| crystal | space group | system | measured | theory | remark | result |
|---|---|---|---|---|---|---|
| Al3RbP6O20 | C2221, no. 20 | - | - | DFT (r2SCAN) | - | energy above hull 0.0 meV/atom; cohesive energy 5.64 eV/atom; density 2.91 g/cm³ |
| MoZrN | P4/nmm, no. 129 | at 16 GPa | - | optB88-vdW | - | density of states within about 0.2 eV of the Fermi level 0.411 states/eV per atom |
| Al4Ta2La | I4/mmm, no. 139 | - | - | DFT (r2SCAN) | - | bulk modulus 117 GPa |
| Ir5Ni5La2 | Pmmm, no. 47 | - | - | DFT (r2SCAN) | metallic, and in good metals electrons carry most of the heat | bulk over shear modulus 2.37; longitudinal sound speed 4.84 km/s; transverse sound speed 2.52 km/s; mean sound speed 2.82 km/s; Debye temperature 334 K; minimum lattice thermal conductivity 0.87 W/(m K) |
| WScN3 | R3c, no. 161 | - | - | DFT (r2SCAN) | - | cohesive energy with spin-orbit coupling 6.29 eV/atom |
| NpFr2F6 | P-3m1, no. 164 | - | - | hybrid DFT (HSE06) | - | calculated band gap 4.15 eV |
| HgZnSnO4 | P4122 | (110) surface | - | DFT (r2SCAN) | - | surface energy 0.84 J/m2 |
| GaPd2Ca | P63/mmc, no. 194 | - | - | revTPSS | - | volume 18.9 Å³/atom |
| Sn3As2Te6 | P-3, no. 147 | - | - | r2SCAN+rVV10 | - | volume 33.0 Å³/atom |
| geikielite (TiMgO3) | - | - | band gap 3.7 eV (298 K) | HSE06+D3 | - | calculated band gap 5.43 eV |
| Co4Pt | Imma | - | - | DFT (r2SCAN) | - | site moments (Pt) 0.35 μB |
| Ni2CoNaO6 | C2/m, no. 12 | Cl atom occupying an O lattice site (site 1 of 2), 1 of 30 replaced | - | DFT (r2SCAN) | doubtful: the cell isn't fully relaxed | substitution energy 1.17 eV |
| Sr3O5C | I4/mcm, no. 140 | S atom occupying an O lattice site, 16l Wyckoff site, x = 0.12, y = 0.62, z = 0.33 | - | r2SCAN with HSE06 band edges | - | zero phonon line (hole capture at charge -2) 5.13 eV; relaxation energy (hole capture at charge -2) 1.68 eV; mean phonon energy (hole capture at charge -2) 88 meV; classical barrier to nonradiative capture (hole capture at charge -2) 1.78 eV; emission peak if radiative (hole capture at charge -2) 3.46 eV; emission width at 300 K (hole capture at charge -2) 0.94 eV |
| AlIrNiNb | I-4m2, no. 119 | - | - | DFT (r2SCAN) | - | quadrupole coupling size (Ni) 27.5 MHz; highest NQR line (Ni) 13.7 MHz; field gradient Vzz (Al) 1.38 ×10²¹ V/m²; field gradient's asymmetry (Al) 0.00; quadrupole coupling size (Al) 4.89 MHz; highest NQR line (Al) 1.47 MHz |
| Sc3Cu3SiSe8 | P-4, no. 81 | - | - | PET-OMat-S (machine-learned potential) | - | volume 25.1 Å³/atom |
| Mg2SiGeO6 | Amm2, no. 38 | superlattice with 2/2 periodicity | - | DFT (r2SCAN) | - | calculated band gap 4.39 eV |